DFT results

Q: What does r²SCAN give for CaNi2In2 (C2/m)?
A: The stiffness coefficient c46 is -0.1 GPa.